First-principles data

Formula & Space group & Functional & Remark & Result \\
\hline
Pd5AgAu4 & P4/mmm & r²SCAN & - & unit cell volume 161.3 Å³; number of formula units Z 1 \\
cubic InCuAgSc & F$\bar{4}$3m & GGA-PBEsol & - & conventional cell volume (16 atoms) 276.3 Å³ \\
orthorhombic Ag$_{5}$Zr & Cmmm & GGA-PBEsol & - & volume of the conventional unit cell (Z = 2) 210.9 Å³; volume per atom 17.58 Å³ \\
orthorhombic calcium tantalum oxynitride & Pmc2$_{1}$ & PBE+D3 & - & unit-cell volume (20 atoms) 245.2 Å³; volume per atom 12.26 Å³ \\
monoclinic NaCs$_{7}$Te$_{8}$ & Cm & PET-OMat-S+D3(BJ) (machine-learned potential) & - & unit-cell volume 1364 Å³; number of formula units Z 2 \\
rhombohedral Zn$_{4}$S$_{3}$Te & R3m & DFT-LDA & - & cell volume (hexagonal axes) 495.6 Å³; number of formula units Z 3 \\
Sr2Pd4Sn3 & P-62m & r²SCAN & - & unit cell volume 826.2 Å³; number of formula units Z 4; volume per atom 22.95 Å³ \\
tetragonal AlMg$_{2}$LiSe$_{4}$ & I$\bar{4}$ & r²SCAN & - & cell volume (Z = 2) 393.9 Å³; volume per atom 24.62 Å³ \\
cubic WBaO$_{3}$ & Pm$\bar{3}$m & MS2 & - & unit cell volume (5 atoms) 65.64 Å³; volume per atom 13.13 Å³ \\
tetragonal W$_{7}$Mo & P4/mmm & EAM (force field) & - & cell volume V 127.0 Å³; number of formula units Z 1 \\
cubic Sc$_{2}$CdSe$_{4}$ & Fd$\bar{3}$m & r2SCAN+rVV10 & - & conventional cell volume 1416 Å³; number of formula units Z 8 \\
Ti2Pt9In & P4/mmm & PET-OMAD-S (machine-learned potential) & - & cell volume (12 atoms) 181.8 Å³; volume per atom 15.15 Å³ \\
Sc2GeTe4 & C2/m & r²SCAN & - & cell volume 420.7 Å³; number of atoms in the cell 14 \\
Cu2MnGaSe4 & I-4 & GGA-PBEsol & - & unit cell volume 341.2 Å³; number of atoms in the cell 16 \\
CuAu-ordered GaAs$_{0.5}$P$_{0.5}$ & P$\bar{4}$m2 & GGA-PBEsol & - & volume of the unit cell (4 atoms) 86.92 Å³ \\
monoclinic BiYSrSe$_{4}$ & P2/m & r2SCAN+rVV10 & - & cell volume (7 atoms) 211.9 Å³ \\
tetragonal lead(II) titanate & - & GGA-PBEsol & - & volume of the conventional unit cell 63.48 Å³; number of formula units Z 1 \\
Ba4Cu4TeSSe4 & P-1 & GGA-PBEsol & doubtful: it relaxed to a cell whose proportions differ from the given one's by over 8% & volume of the conventional unit cell 349.0 Å³; number of formula units Z 1 \\
triclinic InSbS$_{2}$ & P1 & r²SCAN & - & conventional cell volume 214.9 Å³; number of formula units Z 2 \\
tetragonal silicon(IV) selenide & P4$_{2}$/mnm & GGA-PBEsol & - & unit cell volume (6 atoms) 125.2 Å³ \\
L21 MnCo$_{2}$Si & - & SevenNet-0 (machine-learned potential) & - & unit cell volume (Z = 4) 178.5 Å³ \\
orthorhombic NiPt$_{3}$Si$_{4}$ & Pmc2$_{1}$ & GGA-PBEsol & - & volume of the conventional unit cell (Z = 2) 227.6 Å³ \\
Ca3PtO4 & I4/mmm & r²SCAN & - & unit-cell volume 217.3 Å³; number of formula units Z 2; volume per atom 13.58 Å³ \\
tetragonal TiHfPb$_{2}$O$_{6}$ & I4/m & GGA-PBE & - & volume of the unit cell 266.7 Å³; number of formula units Z 2 \\